HSE06 predicts that BaZr(IO3)6 (P-1) has a computed least direct gap of 4.82 eV, a computed band gap with spin-orbit coupling of 4.71 eV and a computed least direct gap with spin-orbit coupling of 4.77 eV. HSE06 predicts that the sodium lanthanum tin telluride NaLaSnTe3 (Imm2, #44) has a computed least direct gap of 1.61 eV.